Simulation summary

According to HSE, BaPtCu in P6̄m2, hexagonal (remark: doubtful: it includes the strain energy of another functional's geometry) has a ΔH_f of -0.49 eV/atom.

At the rev-vdW-DF2 level, H2Cd2O3 in P-3m1 shows a ΔH_f of -1.10 eV/atom.

At the r²SCANh level, MgCdSe₂ in P4̄m2, tetragonal shows a ΔH_f of -1.16 eV/atom.

According to r²SCAN, GdRhTe in F4̄3m, cubic has a ΔH_f of -1.21 eV/atom.

At the r²SCAN+rVV10 level, Ba₃CdO in I4/mcm, tetragonal shows a ΔH_f of -1.28 eV/atom.

According to r²SCAN, Y₂Co₃ZnGe₄ in P4̄m2, tetragonal has a ΔH_f of -0.49 eV/atom.

At the r²SCAN+D4 level, AlIn₃AsSb₃ in Pmm2, orthorhombic shows a ΔH_f of -0.26 eV/atom.

At the r²SCAN+rVV10 level, C₉H₇N₃ in P1̄, triclinic shows a ΔH_f of 0.11 eV/atom.

Experimentally, Pt2Si (I4/mmm) has a formation enthalpy of -213.4 kJ/mol. At the GGA-PBEsol level, diplatinum silicide in I4/mmm, tetragonal shows a ΔH_f of -0.75 eV/atom.

According to r²SCAN, GaCrSe₃ in Pnma, orthorhombic has a ΔH_f of -0.80 eV/atom.

According to HSE, MgV₅O₁₂ in P1, triclinic has a ΔH_f of -2.54 eV/atom.

According to r²SCAN+rVV10, NaCdPSe4 in I-4 has a ΔH_f of -0.53 eV/atom.